Calculated properties

monoclinic C2Y (space group C2/m, No. 12) / r²SCAN / field gradient Vzz (Y): 3.83 ×10²¹ V/m² / field gradient's asymmetry (Y): 0.01
rhombohedral Ba3InLaS6 (space group R-3c, No. 167) / r2SCAN+rVV10 / rms displacement along one axis at 0 K (Ba): 0.040 Å / rms displacement along one axis at 0 K (La): 0.036 Å / rms displacement along one axis at 0 K (In): 0.038 Å / rms displacement along one axis at 0 K (S): 0.054 Å
orthorhombic Ba2CsS5U (space group Immm, No. 71) / r2SCAN+rVV10 / calculated least direct gap: 1.28 eV / calculated band gap with spin-orbit coupling: 0.94 eV
orthorhombic B4FeGd (space group Pbam, No. 55) / r2SCAN, harmonic / top of the phonon spectrum by r2SCAN: 920 cm⁻¹ / lowest phonon among the waves that double the cell (negative if imaginary) by r2SCAN: 66 cm⁻¹ / ratio of the lowest phonon gap's upper edge to its lower (1 if there is no gap) by r2SCAN: 1.17 / harmonic heat capacity per volume at 298 K by r2SCAN: 2.792 MJ/(m³·K)